{"formula": "tetragonal VNa4O4Cl", "sg": "No. 82", "xc": "DFT-PBE", "calculated E_g (direct) [eV]": 4.09}